Computed values

1. Sc5TiCu6 intermetallic in Immm: r2SCAN meta-GGA mean Bader charge on scandium atoms 1.49 e, mean Bader charge on titanium atoms 1.29 e, mean Bader charge on copper atoms -1.46 e
2. sodium lead promethium oxide (NaPb3PmO5) in P-6: r2SCAN meta-GGA mean atomic volume 21 Å3/atom
3. cadmium lead telluride (Cd4PbTe5) in R-3m, at 1.5 GPa: r2SCAN meta-GGA mean atomic volume 29 Å3/atom
4. BaCu2V2O8 in P-1: r2SCAN+U ΔE_hull 16 meV/atom, mass density 4.87 g cm⁻³
5. silver aluminum selenide (AgAl2Se4) in I-4: r2SCAN+rVV10 shear modulus G 8.3 GPa, Young's modulus 23.1 GPa, Poisson ratio (ν) 0.39, mass density 4.53 g cm⁻³, inverse volume compressibility 36.3 GPa, elastic anisotropy index Aᵁ 2.2
6. Pt3Ge2 in Pnma: DFT-LDA shear modulus G 59 GPa, Young's modulus 163 GPa
7. Na3Li29Cu10Al22 in I-43m: r2SCAN, from the optical spectrum ħω_p (Drude) 4.47 eV
8. indium chromium fluoride (InCrF6) in R-3: r2SCAN+U B_0 30 GPa